Simulation summary

Crystal	Symmetry	Method	50 K vibrational entropy [J/(mol K)]	100 K vibrational entropy [J/(mol K)]	200 K vibrational entropy [J/(mol K)]	298 K vibrational entropy [J/(mol K)]	600 K vibrational entropy [J/(mol K)]	1000 K vibrational entropy [J/(mol K)]	measured
Cr3B7O13I	F-43c	r²SCAN+U	12	55	166	276	564	833	-
InI	Cmcm	r²SCAN+rVV10	35.2	65.8	99.2	118.8	153.6	179.2	standard entropy 131.5 J/(mol K) (298 K)
Fe2Sc2O7	Fd-3m	r²SCAN+U	10	47	136	214	383	517	-
CuC6O4N8H4	P-1	r²SCAN+rVV10	34	104	225	322	564	794	-
chalcopyrite-type zinc germanium diphosphide (ZnGeP2)	-	DFT-r2SCAN	8.4	30.0	72.0	104.4	169.2	219.2	standard entropy 121.4 J/(mol K)
Pr3Sb5O12	I-43m, #217	DFT-r2SCAN	50	152	342	494	804	1050	-
Ta3Ge	I-4, #82	DFT-r2SCAN	15.6	50.8	106.4	143.2	211.2	261.6	-
ZnNi2O4	I4_1/a, #88	r²SCAN+U	4.2	21.0	69.3	114.8	218.4	303.1	-
delta-Ni2Al3	P-3m1, #164	DFT-r2SCAN	3.5	22.5	73.0	114.0	195.0	257.0	standard entropy 136.5 J/(mol K) (δ, 298 K)
BaCaTe2	R-3m, #166	r²SCAN+rVV10	31.2	79.2	141.2	179.6	248.4	299.2	-
Na2Pd3O4	Immm, #71	DFT-r2SCAN	10.8	45.9	125.1	191.7	331.2	441.0	-
half-Heusler ZrRhBi	-	DFT-r2SCAN	11.4	37.8	80.4	108.3	159.3	197.1	-